Computed values

AgCrO8P2 [P-1, No. 2], temp. 300 K by r2SCAN+U → median mean free path of heat-carrying phonons 19 nm, median speed of heat-carrying phonons 2.8 km s⁻¹, median phonon lifetime (heat-carrying modes) 8.2 ps
bismuth magnesium telluride (Bi4MgTe7) [P-3m1, No. 164], temp. 300 K by r2SCAN+rVV10 → median mean free path of heat-carrying phonons 23 nm, median speed of heat-carrying phonons 1.2 km s⁻¹, median phonon lifetime (heat-carrying modes) 17 ps
silver nickel manganese oxide (Ag2NiMnO4) [P2/m, No. 10], temp. 300 K by r2SCAN+U → median mean free path of heat-carrying phonons 39 nm, median speed of heat-carrying phonons 3.5 km s⁻¹, median phonon lifetime (heat-carrying modes) 14 ps
Sr2BiInO6 [P21/c], at 300 K by DFT-r2SCAN → median mean free path of heat-carrying phonons 30 nm, median speed of heat-carrying phonons 2.8 km s⁻¹, median phonon lifetime (heat-carrying modes) 11 ps